Computed values

vdW-DF-C09 run on tetragonal Ir₃Cu [P4/mmm, tetragonal] finished: unit cell volume (Z = 1) = 54.15 Å³